At the DFT (r2SCAN) level, orthorhombic CaTiN2 in Cmc2_1 shows a bulk modulus K of 115 GPa.